Simulation summary

HSE predicts that magnesium substituting for aluminum complexed with magnesium substituting for aluminum in α-alumina (remark: the host may rearrange around Mg_Al–Mg_Al(+2)) has a (2+/1+) charge transition level above the VBM of 0.02 eV and a (2+/1+) charge transition level below the CBM of 8.09 eV.